compound	symmetry	case	method	remark	result
hafnon (HfO4Si)	-	complex formed by La replacing Hf and P replacing Si	HSE	-	metastable transition level above valence band (0/-1) 6.77 eV; metastable transition level below conduction band (0/-1) 0.47 eV; metastable transition level above valence band (-1/-2) 5.08 eV; metastable transition level below conduction band (-1/-2) 2.16 eV
SrCuCrS3	P21/m	at 600 K	r²SCAN	-	frequency below which heat is carried in 100 nm grains (50%) 51 cm-1; frequency below which heat is carried in 100 nm grains (90%) 192 cm-1
CaNiP2Rh	I-4m2	-	r²SCAN	-	electrons per atom (filled shells, Ni 3d) 8.9; band centre from the Fermi level (filled shells, Ni 3d) -2.38 eV; electrons per atom (filled shells, Rh 4d) 8.5; band centre from the Fermi level (filled shells, Rh 4d) -3.45 eV; electrons per atom (filled shells, P 3p) 3.8; band centre from the Fermi level (filled shells, P 3p) -5.00 eV
Ir2Nb3Ta3	Pmm2	-	r²SCAN	-	states at Fermi level with spin-orbit coupling 0.42 per eV per atom; cohesive energy with spin-orbit coupling 7.33 eV/atom
CuO3Ta	Pnma	-	r2SCAN+SOC	The undoped crystal's own electrons and holes change the coefficient by 10 μV/K or more up to 10¹⁸ per cm³ at 600 K and up to 10²⁰ at 900 K, and the second set's often at heavier doping and lower temperature too. Those values, of which some even have their sign reversed, hang on the gap, and on giving electrons and holes the same relaxation time. r2SCAN usually makes a gap too narrow. HSE06 gives these bands a gap of 2.03 eV; The holes are so heavy that they may hop rather than move in bands, which the calculation assumes	undoped Seebeck coefficient (a, 600 K) -782 μV/K; undoped Seebeck coefficient (a, 900 K) -572 μV/K; undoped Seebeck coefficient (b, 600 K) -700 μV/K; undoped Seebeck coefficient (b, 900 K) -514 μV/K; undoped Seebeck coefficient (c, 600 K) -751 μV/K; undoped Seebeck coefficient (c, 900 K) -554 μV/K
K2NaNpSe4	P2/m	-	r2SCAN+rVV10	-	cohesive energy 3.75 eV/atom; density 4.70 g/cm³; formation energy with spin-orbit coupling -1.423 eV/atom
CO2Ti3	Fddd	-	r²SCAN	-	formation energy -2.19 eV per atom
CaCoNiAs2	I-4m2	-	r²SCAN	-	electrons per atom (filled shells, As 4p) 4.0; band centre from the Fermi level (filled shells, As 4p) -4.49 eV
popovite (As2Cu5O10)	-	-	r2SCAN+U	-	lowest optical vibration 77 cm⁻¹
MgTa2O6(100) [P4_2/mnm] covered by SrS(100) [Fm-3m]	-	-	r2SCAN+rVV10	-	work of separation 0.547 J/m²; shortest distance across 2.43 Å; interface dipole -1.48 eV
AgB2Rh5Y2	P4/mbm	-	r²SCAN	-	interband ε2 (0.5 eV) 38; interband ε2 (0.75 eV) 35; interband ε2 (1 eV) 19; interband ε2 (1.25 eV) 21; interband ε2 (1.5 eV) 35; interband ε2 (2 eV) 20
FK2O10ScSi4	I4/m	-	r²SCAN	-	gap slope with pressure 45.2 meV/GPa; calculated gap slope with log volume -3.38 eV; calculated least direct gap slope with log volume -3.44 eV; hydrostatic bulk modulus 74.8 GPa
AcCaCr2O8	I-4m2	-	HSE	-	calculated least direct gap 1.70 eV
Ag4Rb2S3	C2/m	-	r²SCAN	-	bulk modulus 36 GPa
a-In2O3-Al2O3-MgO (16.5 mol% MgO and 11.9 mol% Al2O3, balance In2O3)	-	-	r2SCAN+rVV10	a learned potential made the glass	Cahill-Pohl minimum thermal conductivity at 300 K 0.93 W/(m K); Cahill-Pohl minimum thermal conductivity at high temperature 1.0 W/(m K); longitudinal speed of sound 5.13 km/s; transverse speed of sound 2.59 km/s
chalcopyrite AgAlS2	I-42d	temperature: 300	PET-MAD, anharmonic (SCPH), static frequency at 300 K, on a structure that the potential relaxed and DFT didn't	-	static frequency of the lowest optical mode at Γ at 300 K by SCPH in a learned potential 37 cm⁻¹
LaCoGe	P4/nmm	-	revTPSS	-	formation energy -0.66 eV per atom
TiVMoRh	F-43m	-	r²SCAN	-	nearest neighbours (Ti–Mo) 2.65 Å; nearest neighbours (Ti–Rh) 2.65 Å; nearest neighbours (V–Mo) 2.65 Å
a-In2O3-Ga2O3-SiO2 (18.2 mol% SiO2 and 17.3 mol% Ga2O3, balance In2O3)	-	-	r2SCAN+rVV10	a learned potential made the glass	mean Born charge (Ga) 2.95 e; mean Born charge (In) 3.26 e; mean Born charge (O) -2.07 e; mean Born charge (Si) 3.29 e
La2Au4InSn3	P-4m2	-	r²SCAN	-	mean Bader basin volume (La) 24.4 Å³; mean Bader basin volume (Au) 26.3 Å³; mean Bader basin volume (In) 21.4 Å³; mean Bader basin volume (Sn) 22.5 Å³
Ba9Nb10O30	P-1	-	r²SCAN	-	shear modulus 104 GPa; Young's modulus 263 GPa; Poisson ratio 0.27; density 6.46 g/cm³; hydrostatic bulk modulus 188 GPa; universal anisotropy index 0.13
GaIn2N5Sc2	R-3m	-	GGA-PBEsol	-	volume 11.3 Å³ per atom
AsHf2Zr	Cmcm	-	r²SCAN	-	interband ε2 (0.5 eV) 23; interband ε2 (0.75 eV) 24; interband ε2 (1 eV) 27; interband ε2 (1.25 eV) 25; interband ε2 (1.5 eV) 26; interband ε2 (2 eV) 24
ScInSn2	P4/mmm	-	r²SCAN	-	nearest neighbours (In–Sn) 3.20 Å; nearest neighbours (Sc–Sn) 3.20 Å